Computed values

When hexagonal graphite (carbon) is calculated with HSE03, the calculated electronic band gap is 0.00 eV. In experiments on C (P63/mmc), the band gap is 0.0 eV (graphite, 0 K).
We ran r2SCAN meta-GGA on H₆LuRu [#119] and found that its ρ_calc is 6.04 g/cm3 and its atomisation energy per atom is 3.29 eV atom⁻¹.
We ran r2SCAN meta-GGA on Ti2Os [P-3m1] and found that its net magnetization is 0.42 μ_B/atom.
When Na₁₆O₇Pd [#225] (gap: G0W0, wavelength: 589, thickness: 500) is calculated with G₀W₀@r²SCAN, the calculated G0W0 band gap used for the scissor correction of the spectrum is 2.85 eV.